{"formula": "IrCu3Al6", "sg": "P3m1", "xc": "r²SCAN", "ρ [g cm⁻³]": 6.06, "decomposition energy ΔEd (compound minus competing phases) [meV/atom]": -5, "cohesive energy per atom [eV per atom]": 4.48, "electronic DOS g(EF) [per eV per atom]": 0.16}
{"formula": "tetragonal CaLaNiO4", "sg": "No. 107", "xc": "r2SCAN+U", "ρ [g cm⁻³]": 5.78, "decomposition energy ΔEd (compound minus competing phases) [meV/atom]": 38, "electronic DOS g(EF) [per eV per atom]": 0.12}
{"formula": "tetragonal Tl2CdGeS4", "sg": "No. 121", "xc": "r2SCAN+rVV10", "ρ [g cm⁻³]": 6.14, "decomposition energy ΔEd (compound minus competing phases) [meV/atom]": -1, "cohesive energy per atom [eV per atom]": 3.37}
{"formula": "trigonal CsTlO", "sg": "No. 156", "xc": "r2SCAN+rVV10", "ρ [g cm⁻³]": 7.50, "decomposition energy ΔEd (compound minus competing phases) [meV/atom]": 95, "cohesive energy per atom [eV per atom]": 3.03}
{"formula": "cubic Li2CoS2", "sg": "No. 216", "xc": "r²SCAN", "ρ [g cm⁻³]": 2.70, "cohesive energy per atom [eV per atom]": 3.82}
{"formula": "LiYTe2", "sg": "R-3m", "xc": "r²SCAN", "ρ [g cm⁻³]": 5.03, "decomposition energy ΔEd (compound minus competing phases) [meV/atom]": -29, "cohesive energy per atom [eV per atom]": 4.10}
{"formula": "tetragonal NaBiMo2O8", "sg": "No. 82", "xc": "r2SCAN+rVV10", "ρ [g cm⁻³]": 5.89, "decomposition energy ΔEd (compound minus competing phases) [meV/atom]": -39, "cohesive energy per atom [eV per atom]": 5.29, "expt.": "density = 5.713 g/cm³ (scheelite-type, single crystal, calculated from X-ray cell)"}
{"formula": "CsGeF5", "sg": "P-62c", "xc": "PBE", "ρ [g cm⁻³]": 3.30, "decomposition energy ΔEd (compound minus competing phases) [meV/atom]": 2, "cohesive energy per atom [eV per atom]": 4.10}
{"formula": "trigonal LiBe3AlO5", "sg": "No. 156", "xc": "r²SCAN", "ρ [g cm⁻³]": 3.20, "decomposition energy ΔEd (compound minus competing phases) [meV/atom]": 21, "cohesive energy per atom [eV per atom]": 6.03}
{"formula": "orthorhombic Al2CrO4", "sg": "No. 74", "xc": "r²SCAN", "ρ [g cm⁻³]": 4.15, "cohesive energy per atom [eV per atom]": 5.91}
{"formula": "SbOF", "sg": "P212121", "xc": "r²SCAN", "ρ [g cm⁻³]": 4.99, "cohesive energy per atom [eV per atom]": 3.97}
{"formula": "quadruple perovskite CaCu3Mn4O12", "xc": "r2SCAN+U", "ρ [g cm⁻³]": 5.72, "decomposition energy ΔEd (compound minus competing phases) [meV/atom]": -2}